According to r2SCAN, D03 Ta3W has an isochoric heat capacity CV at T = 50 K of 35.6 J/(mol K), an isochoric heat capacity CV at T = 100 K of 73.6 J/(mol K), an isochoric heat capacity CV at T = 200 K of 92.0 J/(mol K), an isochoric heat capacity CV at T = 298 K of 96.4 J/(mol K), an isochoric heat capacity CV at T = 600 K of 98.8 J/(mol K) and an isochoric heat capacity CV at T = 1000 K of 99.6 J/(mol K).

At the r2SCAN level, tetragonal Ca2FeIr3Si4 [P-4m2, tetragonal] shows an E_hull of 81 meV atom⁻¹, an E_coh per atom of 5.67 eV per atom, a Fermi-level density of states of 0.53 per eV per atom, a band value of the electronic specific heat coefficient of 12.5 mJ/(mol K²), a volumetric mass density of 8.27 g/cm³ and a ΔHf (incl. SOC) of -0.774 eV per atom.

According to r2SCAN+rVV10, monoclinic Cu3Te4 [C2/m, monoclinic] has an E_hull of 42 meV atom⁻¹, an E_coh per atom of 3.22 eV per atom, a Fermi-level density of states of 0.42 per eV per atom, a band value of the electronic specific heat coefficient of 6.86 mJ/(mol K²), a volumetric mass density of 7.01 g/cm³ and a ΔHf (incl. SOC) of -0.016 eV per atom.

At the r2SCAN+U level, monoclinic ordered Sr0.5Ca2.5Mn2GaO8 [Pm, monoclinic] shows an E_hull of 2 meV atom⁻¹, a Fermi-level density of states of 0.10 per eV per atom, a band value of the electronic specific heat coefficient of 3.2 mJ/(mol K²) and a volumetric mass density of 4.58 g/cm³.

At the PBEsol+DMFT level, orthorhombic PdAu4 [Immm, orthorhombic] shows an electronic specific-heat coefficient γ of 3.945 mJ/(mol K²).

At the PBEsol+DMFT level, tetragonal HfFe2B2 [I4/mmm, tetragonal] shows an electronic specific-heat coefficient γ of 28.560 mJ/(mol K²).

According to r2SCAN, fluorite-type CoSi2 [Fm-3m] has a mean linear expansion coefficient α at 300 K of 7.828 10⁻⁶/K, an average Grüneisen parameter at 300 K of 1.673, a constant-pressure heat capacity at 300 K of 64.23 J/(mol K) and an entropy S at T = 298.15 K of 59.46 J/(mol K). Experimentally, it has a linear thermal expansion coefficient of 10.14 10⁻⁶/K, a heat capacity of 65.47 J/(mol K) (298.15 K) and a standard entropy of 15.3 cal/(mol K) (CaF2 type, 298 K).

At the PBEsol+DMFT level, Ta4Mo3 [P6/mmm] shows an electronic specific-heat coefficient γ of 17.416 mJ/(mol K²).